DFT results

C20H16Br2 (P-1)
functional: HSE06+D3
remark: doubtful
hole conductivity effective mass (directional harmonic mean): 6.281 m_0

Ba1 F7 V2 (P21/c)
functional: HSE06
maximum absolute site-projected moment within V spheres: 2.21 μ_B

Ga3 Rh2 Sr2 (C2/m)
functional: r²SCAN
shear elastic modulus: 34.7 GPa
Young's modulus: 90.0 GPa
transverse contraction ratio: 0.30
density: 6.56 g/cc
B: 71.1 GPa
A^U: 1.3

Ag2MnSnS4 (I-42m)
functional: r²SCAN
average electron effective mass: 0.26 m_0

In5 Mn7 Ta8 (Pmmm)
functional: PBEsol+DMFT at 600 K with a fixed double counting
smaller of the magnetic-ion shares of the valence and conduction band edge states in DMFT, taken as 0 when no gap exists or a wide band sets it: 0.00 %

Hg2 S1 Te1 (I-42d)
functional: LDA
volume: 27.8 Å3/atom

Ba2 Br2 O1 (Ibam), at 300 K
functional: r2SCAN+rVV10
median group velocity of heat-carrying phonons along the direction of highest thermal conductivity: 1.4 km s⁻¹
median lifetime of the phonons responsible for heat conduction along the easiest heat-flow direction: 4.1 ps

Cu1 La2 Pd2 (C2/m)
functional: r²SCAN
D(EF): 0.60 per eV per atom

Br2 Cl4 Cs2 Pa1 (C2/m)
functional: r2SCAN+rVV10
magnitude of the Br quadrupole coupling constant: 53.2 MHz
highest NQR transition frequency for Br: 27.6 MHz
Vzz at the Cl nucleus: 2.65 ×10²¹ V/m²
asymmetry parameter η of the Cl EFG tensor: 0.57
magnitude of the Cl quadrupole coupling constant: 5.24 MHz
highest NQR transition frequency for Cl: 2.76 MHz

Rb2MnU3O11 (R-3c)
functional: r2SCAN+U shifted to the HSE06 gap
ordinary index no at 589 nm (E ⊥ c): 2.25
index of refraction along c at a wavelength of 589 nm: 2.22

Mg2TeS (I-42d)
functional: r2SCAN+rVV10 shifted to the HSE06 gap
direct absorption onset at α = 1 μm⁻¹: 3.55 eV
calculated absorption edge offset above Eg: 0.14 eV
direct absorption onset at α = 10 μm⁻¹: 4.27 eV
optical absorption coefficient for vertical transitions at a wavelength of 589 nm: 0.00 per μm
theoretical maximum power conversion efficiency of a 0.5 μm thick solar cell from direct absorption: 1.2 %

I4/m Ti5Se4(100) on R3m BaTiO3(11-20)
functional: r2SCAN+rVV10
remark: this method failed a lab check: work of separation
interface separation energy: 0.601 J/m2